First-principles data

Formula, Space group, Theory, Occupation n_3p per K atom, Occupied K 3p band center relative to the valence band maximum [eV], Occupation n_1s per H atom, Occupied H 1s band center relative to the valence band maximum [eV], Occupation n_6p per Po atom, Occupied Po 6p band center relative to the valence band maximum [eV]
H2K2Po, No. 15, r2SCAN+rVV10, 6.0, -13.66, 1.0, -6.82, 5.3, -0.23